First-principles data

Q: What does PBE give for Li2NbPO6 (space group R3)?
A: The unit cell volume (hexagonal axes) is 296.3 Å³, the number of atoms in the cell is 30 and the volume per atom is 9.877 Å³.

Q: What does r2SCAN give for Y2Ge9 (space group Pmmn)?
A: The unit cell volume is 456.3 Å³ and the number of atoms in the cell is 22.

Task: estimate the PET-OMat-S (machine-learned potential) result for Ti2WVO8 (space group Cm).
Answer: unit cell volume 309.4 Å³, number of formula units Z 2 and volume per atom 12.89 Å³

Q: What does PBEsol+D3 give for In3P2As (space group C222)?
A: The unit cell volume (24 atoms) is 631.1 Å³ and the volume per atom is 26.30 Å³.

Task: estimate the SevenNet-l3i5+D3(BJ) (machine-learned potential) result for Sc3HF2Br3I3 (space group Cm).
Answer: unit cell volume 534.9 Å³ and number of atoms in the cell 24

Q: What does r2SCAN+rVV10 give for Hf5Se8 (space group C2/m)?
A: The unit cell volume is 601.1 Å³ and the number of formula units Z is 2.

Task: estimate the vdW-DF3-opt2 result for HfTi2C2N (space group P3m1).
Answer: unit cell volume (6 atoms) 63.85 Å³

Q: What does r2SCAN give for Mg5B4 (space group P6/mmm)?
A: The unit cell volume (Z = 1) is 129.8 Å³.